According to RPBE, hexagonal NbMoN2 in P6_3/mmc has an energy of formation of -0.79 eV/atom.
According to r2SCAN, cubic HfRu3B in Pm-3m has an energy of formation of -0.52 eV/atom.
According to PBE+D3(BJ), hexagonal LiGaGe in P6_3mc has an energy of formation of -0.31 eV/atom.
At the r2SCAN level, W3Be2B2 in Immm shows an energy of formation of -0.31 eV/atom.
According to r²SCAN+rVV10, tetragonal CsHgBrCl2 in P4/mbm (no spin) has an energy of formation of -1.39 eV/atom.
According to PBE, tetragonal Ca2Ir in P4_2/mnm has an energy of formation of -0.10 eV/atom.
According to r2SCAN, tetragonal Ta2ReNi2 in I4/mmm has an energy of formation of -0.38 eV/atom.
According to PBEsol, cubic LaIn3 in Pm-3m has an energy of formation of -0.53 eV/atom. Experiment gives it a formation enthalpy of -209 kJ/mol, or -0.542 eV/atom (AuCu3 type, 298 K, calorimetry).